With HSE06, we obtain for TmNiSb (F-43m) a Seebeck coefficient α at 300 K without doping of 226 μV K⁻¹, a Seebeck coefficient α at 600 K without doping of 98 μV K⁻¹ and a Seebeck coefficient α at 900 K without doping of 55 μV K⁻¹.

With r2SCAN+U, we obtain for Cr2F5 (C2/c) a per-axis rms displacement of Cr atoms from equilibrium at 0 K of 0.042 Å and a per-axis rms displacement of F atoms from equilibrium at 0 K of 0.066 Å.

Calculations on Au3Ag2Pd4 (Immm) with r2SCAN yield an atomic volume of 16.3 Å³ per atom.

With r2SCAN, we obtain for Pd2RuMg8 (Immm) an atomic volume of 18.1 Å³ per atom.